[r²SCAN+rVV10] Cu1 Rb2 S4 Ta1 (Fddd, No. 70): EFG tensor eigenvalue V_zz for S = 4.39 ×10²¹ V/m², electric field gradient asymmetry η at the sulfur nucleus = 0.17, S quadrupolar coupling constant C_Q (absolute value) = 7.36 MHz, position of the highest-frequency peak in the sulfur NQR spectrum = 3.70 MHz
[r²SCAN+rVV10] K3La2AcSe6 (C2/m): EFG tensor eigenvalue V_zz for La = 3.55 ×10²¹ V/m², electric field gradient asymmetry η at the lanthanum nucleus = 0.02, La quadrupolar coupling constant C_Q (absolute value) = 17.7 MHz, position of the highest-frequency peak in the lanthanum NQR spectrum = 3.79 MHz, EFG tensor eigenvalue V_zz for Ac = 11.4 ×10²¹ V/m², electric field gradient asymmetry η at the actinium nucleus = 0.02
[DFT (r2SCAN)] Ga1 Nd1 Pd1 (Pnma, No. 62): EFG tensor eigenvalue V_zz for Pd = 12.0 ×10²¹ V/m², electric field gradient asymmetry η at the palladium nucleus = 0.15, Pd quadrupolar coupling constant C_Q (absolute value) = 192 MHz, position of the highest-frequency peak in the palladium NQR spectrum = 57.3 MHz, EFG tensor eigenvalue V_zz for Ga = 5.15 ×10²¹ V/m², electric field gradient asymmetry η at the gallium nucleus = 0.36
[DFT (r2SCAN)] Ca1 Li2 Mg2 Si2 (R-3m, No. 166): EFG tensor eigenvalue V_zz for Si = 1.50 ×10²¹ V/m², electric field gradient asymmetry η at the silicon nucleus = 0.00